Calculated properties

We ran PET-MAD-S 1.6 (machine-learned potential) on RhPSe (P2₁3, cubic) and found that its unit cell volume (Z = 4) is 198.3 Å³.
We ran PET-OMat-S (machine-learned potential) on VW₄Ge₃Si₇ (Cm, monoclinic) and found that its cell volume V (30 atoms) is 421.4 Å³.
When Ba3Sr3Ag2Au (P-62m) is calculated with DFT-r2SCAN, the cell volume (9 atoms) is 353.0 Å³ and the volume per atom is 39.22 Å³.
When AgRh₂Ir₃As₄Te₈ (P3̄, trigonal) is calculated with r²SCAN+rVV10, the unit-cell volume (36 atoms) is 772.2 Å³.
When LaHBrI (R3m, rhombohedral) is calculated with vdW-DF-cx, the unit cell volume (hexagonal axes) is 320.1 Å³ and the number of formula units Z is 3.
When HfZrC2 (R-3m) is calculated with PET-OMAD-S (machine-learned potential), the unit cell volume (hexagonal axes) is 149.8 Å³ and the number of formula units Z is 3.
When cubic spinel zinc thioindate is calculated with PET-OMat-S (machine-learned potential), the volume of the conventional unit cell (56 atoms) is 1239 Å³.
When Sr₄Pd₃AuZn₄ (Pm, monoclinic) is calculated with DFT-r2SCAN, the volume of the unit cell is 271.0 Å³ and the number of formula units Z is 1.